Compound & Symmetry & Method & Result & experiment \\
\hline
CrMn4Rh10Ga5 & R-3m & r²SCAN & energy above the hull (EAH) 0.0 meV per atom; energy of cohesion 4.91 eV per atom; total density of states (TDOS) at EF 0.28 per eV per atom; bare electronic specific heat coefficient γ 13.2 mJ/(mol K²); density 10.03 g/cm^3 & - \\
Ca3Pd8Ag & R3m & r²SCAN & energy above the hull (EAH) 0.0 meV per atom; energy of cohesion 4.06 eV per atom; total density of states (TDOS) at EF 0.54 per eV per atom; bare electronic specific heat coefficient γ 15.2 mJ/(mol K²); density 8.20 g/cm^3 & - \\
LaAgAl3 & I4mm & r²SCAN & energy above the hull (EAH) 0.0 meV per atom; energy of cohesion 3.99 eV per atom; total density of states (TDOS) at EF 0.26 per eV per atom; bare electronic specific heat coefficient γ 3.05 mJ/(mol K²); density 5.16 g/cm^3 & - \\
Fe6RhPt & P4/mmm & r²SCAN & energy above the hull (EAH) 26 meV per atom; energy of cohesion 5.05 eV per atom; total density of states (TDOS) at EF 0.51 per eV per atom; bare electronic specific heat coefficient γ 9.52 mJ/(mol K²); density 10.25 g/cm^3; formation energy with SOC -0.158 eV per atom & - \\
HfNbGeC & P-3m1 & r²SCAN & energy above the hull (EAH) 55 meV per atom; energy of cohesion 6.81 eV per atom; total density of states (TDOS) at EF 0.35 per eV per atom; bare electronic specific heat coefficient γ 3.32 mJ/(mol K²); density 9.80 g/cm^3; formation energy with SOC -0.741 eV per atom & - \\
1T-TaTe2 & P-3m1 & r2SCAN+rVV10 & energy above the hull (EAH) 39 meV per atom; energy of cohesion 4.84 eV per atom; total density of states (TDOS) at EF 0.59 per eV per atom; bare electronic specific heat coefficient γ 4.17 mJ/(mol K²); density 8.83 g/cm^3; formation energy with SOC -0.383 eV per atom & TaTe2 (C2/m): density = 9.4 g/cm³ \\
La2Ru3IrGe4 & P-4m2 & r²SCAN & energy above the hull (EAH) 0.0 meV per atom; energy of cohesion 5.72 eV per atom; total density of states (TDOS) at EF 0.40 per eV per atom; bare electronic specific heat coefficient γ 9.5 mJ/(mol K²); density 9.40 g/cm^3; formation energy with SOC -0.779 eV per atom & - \\
CaCr6S8 & R-3 & r²SCAN & energy above the hull (EAH) 58 meV per atom; energy of cohesion 4.21 eV per atom; total density of states (TDOS) at EF 0.09 per eV per atom; bare electronic specific heat coefficient γ 3.0 mJ/(mol K²); density 3.68 g/cm^3 & - \\
SrYBi & I4/mmm & r2SCAN+rVV10 & energy above the hull (EAH) 24 meV per atom; energy of cohesion 3.82 eV per atom; total density of states (TDOS) at EF 0.54 per eV per atom; bare electronic specific heat coefficient γ 3.78 mJ/(mol K²); density 6.17 g/cm^3; formation energy with SOC -0.852 eV per atom & - \\
RuPtGaAl & Pmmm & r²SCAN & energy above the hull (EAH) 17 meV per atom; energy of cohesion 5.36 eV per atom; total density of states (TDOS) at EF 0.18 per eV per atom; bare electronic specific heat coefficient γ 1.68 mJ/(mol K²); density 11.83 g/cm^3; formation energy with SOC -0.746 eV per atom & - \\
Y2Ni9Al & Cmmm & r²SCAN & energy above the hull (EAH) 3 meV per atom; energy of cohesion 4.86 eV per atom; total density of states (TDOS) at EF 0.70 per eV per atom; bare electronic specific heat coefficient γ 19.9 mJ/(mol K²); density 7.51 g/cm^3 & YNi4.5Al0.5 (alloy, Haucke compound, P6/mmm): Sommerfeld coefficient = 26.88 mJ/(mol K²) (polycrystal, low-temperature calorimetry) \\
Hf3P & P4_2/n & r²SCAN & energy above the hull (EAH) 0.0 meV per atom; energy of cohesion 6.48 eV per atom; total density of states (TDOS) at EF 0.54 per eV per atom; bare electronic specific heat coefficient γ 5.08 mJ/(mol K²); density 12.47 g/cm^3; formation energy with SOC -0.862 eV per atom & - \\
Ta2Nb5Au & I4/mmm & r²SCAN & energy above the hull (EAH) 48 meV per atom; energy of cohesion 6.47 eV per atom; total density of states (TDOS) at EF 0.82 per eV per atom; bare electronic specific heat coefficient γ 15.36 mJ/(mol K²); density 11.96 g/cm^3; formation energy with SOC -0.053 eV per atom & - \\
ScHfIr2 & I4/mmm & r²SCAN & energy above the hull (EAH) 23 meV per atom; energy of cohesion 7.22 eV per atom; total density of states (TDOS) at EF 0.37 per eV per atom; bare electronic specific heat coefficient γ 3.44 mJ/(mol K²); density 14.86 g/cm^3; formation energy with SOC -1.055 eV per atom & - \\
Sc2RhIrAl4 & Amm2 & r²SCAN & energy above the hull (EAH) 70 meV per atom; energy of cohesion 5.26 eV per atom; total density of states (TDOS) at EF 0.58 per eV per atom; bare electronic specific heat coefficient γ 10.88 mJ/(mol K²); density 5.98 g/cm^3; formation energy with SOC -0.881 eV per atom & - \\
TaRhB & Cmcm & r²SCAN & energy above the hull (EAH) 67 meV per atom; energy of cohesion 7.20 eV per atom; total density of states (TDOS) at EF 0.62 per eV per atom; bare electronic specific heat coefficient γ 4.41 mJ/(mol K²); density 13.38 g/cm^3; formation energy with SOC -0.669 eV per atom & - \\